MgNpO4 (space group Cmmm) by HSE06 -> calculated min. direct gap 3.22 eV
Rb3Pu2ZrSe6 (space group C2/m) by HSE06 -> calculated min. direct gap 0.26 eV